We ran DFT (r2SCAN) on tetragonal Ag3Sn [I4/mmm] and found that its resistivity at 300 K (a) is 9.7 μΩ cm and its resistivity at 300 K (c) is 12 μΩ cm. In the lab, Ag3Sn (Cu3Ti type (oP8), Pmmn) shows a resistivity of 12.5 μΩ cm.
When orthorhombic AlGaSSe2 [Pmm2] (2:2 superlattice) is calculated with hybrid DFT (HSE06), the formation energy is -0.87 eV per atom.
We ran r2SCAN+U on Mg2MnO4 [P4122] and found that its calculated least direct gap is 2.82 eV.
When the N_Si defect in orthorhombic ZnSiN2 [Pna21] is calculated with r2SCAN with HSE06 band edges, the transition level above valence band (+1/0) is 2.16 eV, the transition level below conduction band (+1/0) is 2.69 eV, the transition level above valence band (0/-1) is 3.24 eV, the transition level below conduction band (0/-1) is 1.61 eV, the transition level above valence band (-1/-2) is 3.90 eV and the transition level below conduction band (-1/-2) is 0.95 eV.
When orthorhombic GaTaO4 [Pnc2] (evaluated at temperature T = 300 K) is calculated with DFT (r2SCAN), the cubic forces at classical thermal displacements percent of harmonic is 13, the four phonon percent of heat carrying phonons scattering is 5 and the tunnelling percent of conductivity is 7.
We ran r2SCAN+rVV10 on monoclinic Mg3SnTe4 [P2/c] and found that its isochoric specific heat at 298 K is 0.276 J/(g K).
When the neutral v_Na defect in tetragonal NaBiTi2O6 [P4mm] (relative to the pure elements, supercell of 40 atoms) is calculated with DFT (r2SCAN), the formation energy is 4.85 eV.
When the v_Sc defect in monoclinic ordered Sc2Se0.5S2.5 [C2/m] (crystallographic site 4i, (x, y, z) = (0.49, 0, 0.73)) is calculated with r2SCAN with HSE06 band edges (remark: further charges may be stable), the unpaired electrons (charge +1) is 0.00, the unpaired electrons (charge -2) is 1 and the unpaired electrons (charge -3) is 0.00.
When Ga(001)/Ge2Sb2Te5(0001) is calculated with r2SCAN+rVV10, the shortest distance across is 2.89 Å and the interface dipole is -0.02 eV.
When monoclinic Sr6PtAg2 [P21/c] is calculated with DFT (r2SCAN), the calculated band gap with spin-orbit coupling is 0.00 eV.
When cubic Au7As [Fm-3m] is calculated with DFT (r2SCAN), the absorption of a small sphere in water (400 to 700 nm) is 18 μm²/μm³ and the absorption of a small sphere in water (700 to 1350 nm) is 3.1 μm²/μm³.
We ran DFT (r2SCAN) on La2ZnGa7 [P-4m2] and found that its mean Bader basin volume (La) is 23.3 Å³, its mean Bader basin volume (Zn) is 17.5 Å³ and its mean Bader basin volume (Ga) is 19.6 Å³.